DFT results

r²SCAN predicts that orthorhombic Cu2GeSe3 (Imm2) has a total spin moment of 0.00 μB/formula unit.
HSE12s gives CoZnS2 (P-4m2, #115) a total spin moment of 0.00 μB/formula unit.
LDA predicts that Cr2S3 (R-3, #148) has a total spin moment of 0.00 μB/formula unit.
LDA predicts that InTi2LaC (P4/mmm, #123) has a total spin moment of 0.44 μB/formula unit.
r²SCAN gives Co3Rh2Ga8 (Cmmm) a total spin moment of 0.00 μB/formula unit.
PBE+U gives Fe5LiO4F8 (Cmmm, #65) (remark: other calculations of this phase find no net moment) a total spin moment of 5.00 μB/formula unit.
r²SCAN predicts that Sr2Ca3Pd2Pb (I-42m) has a total spin moment of 0.00 μB/formula unit.
HSEsol predicts that elpasolite BiNaCs2F6 has a total spin moment of 0.00 μB/formula unit.
r²SCAN predicts that LaSbSe (P4/nmm, #129) has a total spin moment of 0.00 μB/formula unit.
r2SCAN+rVV10 predicts that BiCu3O4 (Pbcm) has a total spin moment of 0.00 μB/formula unit.
GGA-PBEsol predicts that PbSrFeBiO6 (F-43m) (remark: not the ground state) has a total spin moment of 2.93 μB/formula unit.
r²SCAN predicts that Co2Cu2Fe3 (C2/m, #12) (remark: another spin order may be lower) has a total spin moment of 12.12 μB/formula unit.
r²SCAN predicts that Cd5Sc (Cmmm, #65) has a total spin moment of 0.00 μB/formula unit.
PBE+D3(BJ) predicts that V2Hf3S2Se8 (P3m1, #156) (remark: another spin order may be lower) has a total spin moment of 2.14 μB/formula unit.
HSE gives Sn3Ba4O10 (I4/mmm, #139) a total spin moment of 0.00 μB/formula unit.
r2SCAN+rVV10 gives PbLi2GeS4 (I-42m, #121) a total spin moment of 0.00 μB/formula unit.
r2SCAN+D4 predicts that double perovskite EuBa2SbO6 has a total spin moment of 6.0 μB/formula unit.
GGA-PBEsol predicts that Cu3Ni9Ge10Si2 (Pm, #6) has a total spin moment of 0.00 μB/formula unit.
HSE predicts that Ti3O3N2 (C2/m, #12) has a total spin moment of 0.00 μB/formula unit.
r2SCAN+rVV10 gives Gd2GeI2 (P-3m1, #164) a total spin moment of 0.00 μB/formula unit.
r2SCAN+U gives GaNiF5 (P21/c, #14) a total spin moment of 0.00 μB/formula unit.
r²SCAN predicts that Co3Cu3O8 (Imm2, #44) has a total spin moment of 0.00 μB/formula unit.
HSE gives SnCaSe2 (I41/amd, #141) a total spin moment of 0.00 μB/formula unit.
r²SCAN gives full-Heusler TiFe2Ge a total spin moment of 0.00 μB/formula unit.